Computed values

Formula; Space group; expt.; Theory; Result
Tl₃SmBi₂Se₆; C2/m; -; r²SCAN+rVV10; "hole mass 2° off the c-axis 0.58 m0; hole effective mass at 2° from the normal to the bc plane 0.95 m0; hole mass along the b-axis 1.3 m0"
Sr₂Ca₂P₂O; I4/mmm; -; r2SCAN; "ab-plane hole mass 0.44 m0; mh* along c 4.5 m0"
ordered Mg₀.₇₅Hg₀.₂₅S; Pmn2₁; -; r2SCAN; "effective mass of holes in the a direction 1.1 m0; mh* along c 2.5 m0; hole mass along the b-axis 3.3 m0"
K₂CaSnS₄; I-42m; -; r²SCAN+rVV10; "ab-plane hole mass 1.3 m0; mh* along c 4.1 m0"
trigonal Bi₂Ge₂Te₅; -; -; r²SCAN+rVV10; "ab-plane hole mass 0.16 m0; mh* along c 0.61 m0"
MnInBrCl₂; P2₁/m; -; r²SCAN+U+rVV10; "hole mass along the b-axis 3.1 m0; hole mass 6° off the c-axis 4.3 m0; hole effective mass at 6° from the normal to the bc plane 10 m0"
ZnO; Pbca; "ZnO (phase not stated): hole mass = 0.59 m_e (along c, 1.6 K, magnetoreflection); ZnO (wurtzite, P63mc): hole mass = 0.59 m_e (in the basal plane, B valence band)"; r2SCAN; "mh* along c 0.68 m0; hole mass along the b-axis 1.9 m0; effective mass of holes in the a direction 2.9 m0"
C₁₆H₂₀Co₃N₁₄O₁₂; P-1; -; r²SCAN+rVV10; mh* along c 6.2 m0
FrClF4; Immm; -; r2SCAN; "effective mass of holes in the a direction 6.8 m0; hole mass along the b-axis 11 m0; mh* along c 16 m0"
CsRb₂InI₄; P2/m; -; r²SCAN+rVV10; "effective mass of holes in the a direction 2.8 m0; hole mass along the b-axis 4.0 m0; mh* (⊥ ab plane) 8.9 m0"
CsInCl2F2; P4/mmm; -; r²SCAN+rVV10; "ab-plane hole mass 4.1 m0; mh* along c 20 m0"
LiAgP2S6; C2/c; -; r2SCAN; "mh* at 29° from [101] 0.96 m0; mh* at 11° from [10−1] 2.4 m0; hole mass along the b-axis 8.3 m0"